Calculated properties

With DFT (r2SCAN), we obtain for Zr6AuAl (space group P4/mmm) a formation energy of -0.29 eV per atom. Calculations on As vacancy in InAsSe3 (space group Cmc21) with hybrid DFT (HSE06) (remark: further charges may be stable) yield an ε(3-/+) − Ev of 0.59 eV and an Ec − ε(3-/+) of 0.63 eV.